Computed values

## Ca3EuN2I2 [Pm]
DFT-r2SCAN results
magnetization M: 0.9 μ_B/atom